Simulation summary

r2SCAN+rVV10 run on NH₃BH₃ (ammonia borane) (No. 36) finished: average second-order on-site IFC of N atoms = 933 N/m, average second-order on-site IFC of H atoms = 209 N/m, average second-order on-site IFC of B atoms = 513 N/m
r2SCAN+U run on MnPtGeO6 (P-31c) finished: average second-order on-site IFC of Mn atoms = 309 N/m, average second-order on-site IFC of Pt atoms = 742 N/m, average second-order on-site IFC of Ge atoms = 369 N/m, average second-order on-site IFC of O atoms = 255 N/m
DFT (r2SCAN) run on Li₂TaNbO₄ (No. 187) finished: average second-order on-site IFC of Li atoms = 49 N/m, average second-order on-site IFC of Ta atoms = 571 N/m, average second-order on-site IFC of Nb atoms = 554 N/m, average second-order on-site IFC of O atoms = 219 N/m
r2SCAN+U run on vanadium dioxide(M1) finished: average second-order on-site IFC of V atoms = 307 N/m, average second-order on-site IFC of O atoms = 205 N/m
DFT (r2SCAN) run on VCoGe (No. 216) finished: average second-order on-site IFC of V atoms = 210 N/m, average second-order on-site IFC of Co atoms = 245 N/m, average second-order on-site IFC of Ge atoms = 206 N/m
r2SCAN+U run on In₂Nb₆VCl₁₈ (No. 148) finished: average second-order on-site IFC of In atoms = 8 N/m, average second-order on-site IFC of Nb atoms = 294 N/m, average second-order on-site IFC of V atoms = 97 N/m, average second-order on-site IFC of Cl atoms = 97 N/m
DFT (r2SCAN) run on Cu₄PtO₅ (No. 10) finished: average second-order on-site IFC of Cu atoms = 222 N/m, average second-order on-site IFC of Pt atoms = 416 N/m, average second-order on-site IFC of O atoms = 224 N/m
DFT (r2SCAN) run on Cu₂HgSiSe₂S₂ (No. 42) finished: average second-order on-site IFC of Cu atoms = 59 N/m, average second-order on-site IFC of Hg atoms = 66 N/m, average second-order on-site IFC of Si atoms = 243 N/m, average second-order on-site IFC of Se atoms = 147 N/m, average second-order on-site IFC of S atoms = 150 N/m
r2SCAN+rVV10 run on Sn₅S₆ (No. 12) finished: average second-order on-site IFC of Sn atoms = 68 N/m, average second-order on-site IFC of S atoms = 53 N/m
DFT (r2SCAN) run on SrMoN₃ (No. 1) finished: average second-order on-site IFC of Sr atoms = 104 N/m, average second-order on-site IFC of Mo atoms = 622 N/m, average second-order on-site IFC of N atoms = 260 N/m
DFT (r2SCAN) run on Y₂(CN₂)₃ (yttrium carbodiimide) (No. 12) finished: average second-order on-site IFC of Y atoms = 195 N/m, average second-order on-site IFC of C atoms = 891 N/m, average second-order on-site IFC of N atoms = 510 N/m
DFT (r2SCAN) run on WN₂ (tungsten dinitride) (No. 227) finished: average second-order on-site IFC of W atoms = 785 N/m, average second-order on-site IFC of N atoms = 310 N/m
DFT (r2SCAN) run on BiMgO₃ (No. 146) finished: average second-order on-site IFC of Bi atoms = 326 N/m, average second-order on-site IFC of Mg atoms = 130 N/m, average second-order on-site IFC of O atoms = 159 N/m
DFT (r2SCAN) run on Ca₄O₃F₂ (No. 12) finished: average second-order on-site IFC of Ca atoms = 155 N/m, average second-order on-site IFC of O atoms = 126 N/m, average second-order on-site IFC of F atoms = 86 N/m
r2SCAN+U run on 8H-Ba₂CrTaO₆ finished: average second-order on-site IFC of Ba atoms = 114 N/m, average second-order on-site IFC of Cr atoms = 350 N/m, average second-order on-site IFC of Ta atoms = 485 N/m, average second-order on-site IFC of O atoms = 192 N/m
DFT (r2SCAN) run on Sc₃AsSe₂ (No. 71) finished: average second-order on-site IFC of Sc atoms = 92 N/m, average second-order on-site IFC of As atoms = 164 N/m, average second-order on-site IFC of Se atoms = 119 N/m
DFT (r2SCAN) run on Yb2IrIn8 (P4/mmm) finished: average second-order on-site IFC of Yb atoms = 89 N/m, average second-order on-site IFC of Ir atoms = 154 N/m, average second-order on-site IFC of In atoms = 80 N/m
r2SCAN+rVV10 run on GeP2Se6 (R3) finished: average second-order on-site IFC of Ge atoms = 113 N/m, average second-order on-site IFC of P atoms = 277 N/m, average second-order on-site IFC of Se atoms = 116 N/m
DFT (r2SCAN) run on beta-zinc metaphosphate finished: average second-order on-site IFC of Zn atoms = 189 N/m, average second-order on-site IFC of P atoms = 1047 N/m, average second-order on-site IFC of O atoms = 404 N/m
DFT (r2SCAN) run on CsAsF6 (R-3) finished: average second-order on-site IFC of Cs atoms = 30 N/m, average second-order on-site IFC of As atoms = 841 N/m, average second-order on-site IFC of F atoms = 183 N/m
DFT (r2SCAN) run on MgAuO2 (Cmmm) finished: average second-order on-site IFC of Mg atoms = 138 N/m, average second-order on-site IFC of Au atoms = 346 N/m, average second-order on-site IFC of O atoms = 197 N/m
DFT (r2SCAN) run on U₂RhC₂ (No. 139) finished: average second-order on-site IFC of U atoms = 218 N/m, average second-order on-site IFC of Rh atoms = 120 N/m, average second-order on-site IFC of C atoms = 134 N/m
DFT (r2SCAN) run on eta-Ti₃Cu₃O finished: average second-order on-site IFC of Ti atoms = 151 N/m, average second-order on-site IFC of Cu atoms = 131 N/m, average second-order on-site IFC of O atoms = 196 N/m
r2SCAN+U run on FeVF6 (R-3) finished: average second-order on-site IFC of Fe atoms = 304 N/m, average second-order on-site IFC of V atoms = 389 N/m, average second-order on-site IFC of F atoms = 125 N/m
DFT (r2SCAN) run on Zn₄MnS₅ (No. 156) finished: average second-order on-site IFC of Zn atoms = 110 N/m, average second-order on-site IFC of Mn atoms = 121 N/m, average second-order on-site IFC of S atoms = 148 N/m
r2SCAN+U run on CrSO₄·3H₂O (No. 9) finished: average second-order on-site IFC of Cr atoms = 222 N/m, average second-order on-site IFC of H atoms = 254 N/m, average second-order on-site IFC of S atoms = 1223 N/m, average second-order on-site IFC of O atoms = 447 N/m
DFT (r2SCAN) run on CaAlSiH (P3m1) finished: average second-order on-site IFC of Ca atoms = 58 N/m, average second-order on-site IFC of Al atoms = 170 N/m, average second-order on-site IFC of Si atoms = 149 N/m, average second-order on-site IFC of H atoms = 59 N/m
r2SCAN+rVV10 run on MgHgCd₂S₄ (No. 121) finished: average second-order on-site IFC of Mg atoms = 113 N/m, average second-order on-site IFC of Hg atoms = 70 N/m, average second-order on-site IFC of Cd atoms = 99 N/m, average second-order on-site IFC of S atoms = 126 N/m
DFT (r2SCAN) run on Co₃Ga₄ (No. 166) finished: average second-order on-site IFC of Co atoms = 152 N/m, average second-order on-site IFC of Ga atoms = 135 N/m
DFT (r2SCAN) run on K₃V₅O₁₄ (potassium pentavanadate) (No. 157) finished: average second-order on-site IFC of K atoms = 28 N/m, average second-order on-site IFC of V atoms = 690 N/m, average second-order on-site IFC of O atoms = 249 N/m
DFT (r2SCAN) run on Nd3GaO6 (Cmc21) finished: average second-order on-site IFC of Nd atoms = 225 N/m, average second-order on-site IFC of Ga atoms = 349 N/m, average second-order on-site IFC of O atoms = 171 N/m
DFT (r2SCAN) run on Rb₂ZrF₆ (rubidium hexafluorozirconate) (No. 164) finished: average second-order on-site IFC of Rb atoms = 33 N/m, average second-order on-site IFC of Zr atoms = 486 N/m, average second-order on-site IFC of F atoms = 105 N/m